First-principles data

Calculations on orthorhombic Sc3VO4Br4 in Fmm2, #42 with r²SCAN+D3(BJ)-ATM (remark: another spin order may be lower) yield a net moment per formula unit of 2.00 μB.